DFT results

- trigonal In2B2AsP3 (P3m1, No. 156): DFT-HSE06 conventional cell volume (Z = 1) 142.9 Å³, volume per atom 17.87 Å³